Calculated properties

When the (1 0 0) surface plane of potassium mercury cadmium fluoride (K2HgCdF6) (P21/c, No. 14) is calculated with r²SCAN+rVV10, the surface energy σ is 0.52 J m⁻².
When Y3Sn7 (Cmmm) is calculated with r²SCAN, the ⟨V_Bader⟩(Y) is 17.2 Å^3 and the ⟨V_Bader⟩(Sn) is 30.0 Å^3.
When zinc plutonium chloride (ZnPuCl6) (P-31m, No. 162) is calculated with r²SCAN+rVV10, the net magnetization is 0.50 Bohr magnetons per atom.
We ran LDA on copper chromium aluminum selenide (CuCr4AlSe8) (F-43m, No. 216) ([110] axis strained by +2%, remaining dimensions unchanged) and found that its net magnetization is 0.85 Bohr magnetons per atom.
When Nb2Re7 intermetallic (P-3m1, No. 164) is calculated with PBEsol, the calculated electronic band gap is 0.00 eV.
We ran HSE06 on K3Cr2P3S12 (P21/c, No. 14) and found that its calculated electronic band gap is 3.08 eV.
When the (2 0 -1) surface plane of CaSbO2Cl (P21/m, No. 11) is calculated with r²SCAN+rVV10, the surface energy σ is 0.46 J m⁻².
When InAs/In0.5Ga0.5P0.375Sb0.625 on InAs(110) is calculated with HSE06+SOC, the CBO (In0.5Ga0.5P0.375Sb0.625 relative to InAs) is 0.647 eV, the VBO (InAs relative to In0.5Ga0.5P0.375Sb0.625) is -0.368 eV, the calculated bandgap of InAs is 0.300 eV and the calculated bandgap of In0.5Ga0.5P0.375Sb0.625 is 0.578 eV.
We ran r²SCAN on Ba4N12Te (R-3) and found that its single-crystal elastic constant C15 is -2.3 GPa.
We ran r²SCAN on manganese gold antimonide (MnAu5Sb) (P4/mmm, No. 123) and found that its ⟨V_Bader⟩(Mn) is 11.1 Å^3, its ⟨V_Bader⟩(Au) is 20.5 Å^3 and its ⟨V_Bader⟩(Sb) is 22.8 Å^3.
We ran r²SCAN shifted to the HSE06 gap on K4TcO5 (I4) and found that its ordinary-ray index of refraction at a wavelength of 589 nm is 2.10 and its c-axis refractive index at 589 nm is 1.82.
When Ba2MgAu intermetallic (Amm2, No. 38) is calculated with r²SCAN, the optical reflectivity R at 450 nm is 44 %, the optical reflectivity R at 550 nm is 55 %, the optical reflectivity R at 633 nm is 68 % and the optical reflectivity R at 650 nm is 69 %.
When interstitial O in rhombohedral YOF (R-3m) is calculated with r²SCAN with HSE06 band edges, the unpaired-electron count n_unp at a net charge of +2 is 0.00, the unpaired-electron count n_unp at a net charge of +1 is 1, the unpaired-electron count n_unp at a net charge of 0 is 0.00, the unpaired-electron count n_unp at a net charge of -1 is 1 and the unpaired-electron count n_unp at a net charge of -2 is 0.00.
When Na3Sr3AsSb2 (P-62m, No. 189) is calculated with MS1, the atomic volume is 30.9 Å^3/atom.
When hcp erbium is calculated with r²SCAN, the imaginary dielectric function ε2 (interband only) at 0.5 eV is 25, the imaginary dielectric function ε2 (interband only) at 0.75 eV is 23, the imaginary dielectric function ε2 (interband only) at 1 eV is 23, the imaginary dielectric function ε2 (interband only) at 1.25 eV is 23, the imaginary dielectric function ε2 (interband only) at 1.5 eV is 21 and the imaginary dielectric function ε2 (interband only) at 2 eV is 18.
When the (0 1 0) surface plane of Cu2HgSiSSe3 (Cm, No. 8) (d_slab = 8.0 Å) is calculated with HSE06, the calculated electronic band gap is 2.00 eV.